Simulation summary

- monoclinic C$_{13}$H$_{11}$F$_{6}$N$_{4}$P (No. 11): r²SCAN+rVV10 unit cell volume 666.4 Å³, number of atoms in the cell 70, volume per atom 9.520 Å³